Calculated properties

At the r²SCAN+rVV10 level, I41/amd GdVO4(100) on a P-31m InSiTe3(0001) substrate shows an ideal work of separation (W_sep) of 0.32 J m⁻², a shortest nearest-neighbor distance across the interface of 3.16 Å and a dipole potential step across the interface of 0.14 eV.